Simulation summary

With SevenNet-l3i5 (machine-learned potential), we obtain for KTl2TaO4 (space group Cm, #8) a unit cell volume of 366.0 Å³ and a number of formula units Z of 2.

Calculations on HfGeO4 (space group P4/mmm) with GGA-PBEsol yield a volume of the unit cell (6 atoms) of 59.66 Å³ and a volume per atom of 9.943 Å³.

With LDA, we obtain for Cd3ZnSe4 (space group P-43m, #215) a cell volume V of 207.9 Å³, a number of formula units Z of 1 and a volume per atom of 25.99 Å³.

With MACE-MPA-0 (machine-learned potential), we obtain for BeCuGaSe3 (space group Cc, #9) a conventional cell volume (24 atoms) of 499.9 Å³.

Calculations on ordered InSb0.75P0.25 (space group P-43m, #215) with r²SCAN yield a volume of the unit cell (8 atoms) of 261.2 Å³ and a volume per atom of 32.65 Å³.

With GGA-PBE, we obtain for BeC2N4H2 (space group I-4, #82) a unit cell volume of 930.2 Å³, a number of formula units Z of 4 and a volume per atom of 25.84 Å³.

With SCAN+rVV10, we obtain for RbLi2BiCl6 (space group R-3) a unit cell volume (hexagonal axes, Z = 3) of 869.3 Å³.

Calculations on Pa3O5Cl5 (space group Amm2, #38) with r2SCAN+rVV10 yield a unit cell volume of 571.7 Å³ and a number of atoms in the cell of 26.

Calculations on LiInH4 (space group I41/a, #88) with r²SCAN yield a volume of the unit cell of 271.4 Å³, a number of formula units Z of 4 and a volume per atom of 11.31 Å³.

With PET-MAD-S 1.6 (machine-learned potential), we obtain for Y3Te2Se (space group I4/mmm, #139) a cell volume of 331.9 Å³, a number of formula units Z of 2 and a volume per atom of 27.66 Å³.

With GGA-PBEsol, we obtain for Cs2Te2Br (space group I4/mmm) a cell volume of 400.3 Å³, a number of atoms in the cell of 10 and a volume per atom of 40.03 Å³.

With GGA-PBEsol, we obtain for SrAlAgSn2 (space group I-4m2, #119) a unit-cell volume of 252.5 Å³, a number of formula units Z of 2 and a volume per atom of 25.25 Å³.

With r2SCAN+rVV10, we obtain for ordered Mg0.75Cd0.25S (space group Cmmm, #65) a volume of the unit cell (16 atoms) of 291.2 Å³ and a volume per atom of 18.20 Å³.

Calculations on C24H24I6N12O2 (space group P-1, #2) with r2SCAN+rVV10 yield a conventional cell volume (Z = 1) of 874.5 Å³.

Calculations on Ca7TaSi4O17F (space group Pc, #7) with r²SCAN yield a volume of the unit cell of 784.2 Å³ and a number of formula units Z of 2.

Calculations on alpha-titanium monoxide with GFN1-xTB (tight binding) (remark: doubtful: it relaxed to a cell whose proportions differ from the given one's by over 8%) yield a cell volume of 215.8 Å³, a number of atoms in the cell of 20 and a volume per atom of 10.79 Å³.

With r2SCAN+rVV10, we obtain for Er5GaS4 (space group I4/m, #87) a volume of the unit cell (20 atoms) of 418.4 Å³.

With PET-OMat-S (machine-learned potential), we obtain for Ta3Cr3Ge2 (space group R32) a unit cell volume (hexagonal axes) of 354.0 Å³, a number of formula units Z of 3 and a volume per atom of 14.75 Å³.

Calculations on Mg2MoO4 (space group Fd-3m, #227) with r²SCAN yield a unit cell volume of 618.8 Å³, a number of atoms in the cell of 56 and a volume per atom of 11.05 Å³.

Calculations on La5Ru2Zn (space group I4/mcm, #140) with r²SCAN yield a cell volume V (Z = 4) of 889.3 Å³.

Calculations on Mn3GaN (manganese gallium nitride) (space group Pm-3m, #221) with BEEF-vdW (remark: doubtful: the cells may be in different spin or electronic states, so their differences needn't come from the stated change) yield a unit cell volume (5 atoms) of 54.20 Å³.

With HSE, we obtain for In2Se2S (space group P61) a unit cell volume (30 atoms) of 863.7 Å³.

With revTPSS, we obtain for cubic palladium diselenide a unit-cell volume of 237.5 Å³ and a number of formula units Z of 4.

Calculations on TlCuSc2Se4 (space group R3m) with r2SCANh yield a unit cell volume (hexagonal axes, Z = 3) of 565.0 Å³ and a volume per atom of 23.54 Å³.